Computed values

r²SCAN predicts that monoclinic Cu3AsSe2S2 (C2) has an electric field gradient (EFG) V_zz at sulfur nuclei of 17.6 ×10²¹ V/m², a sulfur electric field gradient (EFG) asymmetry parameter of 0.12, a magnitude of e²qQ/h at the S site of 29.5 MHz and a max. NQR freq. (S) of 14.8 MHz.
r2SCAN+rVV10 gives trigonal CsTlPaBr6 (P-31c) a size of the spin moment per protactinium atom with spin-orbit interaction included of 0.90 μB and a net spin moment μ_S from a spin-orbit calculation of 0.93 μB per formula unit.